First-principles data

According to r2SCAN + spin-orbit coupling, holes in C6H3KN2O4 (space group No. 9) (remark: The holes are so heavy that they may hop rather than move in bands, which the calculation assumes) has a Seebeck coefficient at 600 K and a carrier concentration of 1e+18 cm⁻³ of 788 μV K⁻¹, a Seebeck coefficient at 600 K and a carrier concentration of 1e+19 cm⁻³ of 590 μV K⁻¹, a Seebeck coefficient at 600 K and a carrier concentration of 1e+20 cm⁻³ of 391 μV K⁻¹ and a Seebeck coefficient at 600 K and a carrier concentration of 1e+21 cm⁻³ of 190 μV K⁻¹.